At the Stillinger-Weber (force field) level, CdZn$_{3}$SeTe$_{3}$ (Amm2) shows a unit-cell volume (16 atoms) of 451.7 Å³.
According to GGA-PBE, TiGeO$_{4}$ (Cmmm) has a unit-cell volume (12 atoms) of 122.0 Å³ and a volume per atom of 10.17 Å³.
At the r²SCAN+rVV10 level, RbF3 (I41/amd) shows a cell volume of 275.7 Å³ and a number of atoms in the cell of 16.
According to SevenNet-l3i5+D3(BJ) (machine-learned potential), NiAs-type MgTe (P63/mmc) has a unit cell volume of 101.8 Å³ and a number of atoms in the cell of 4.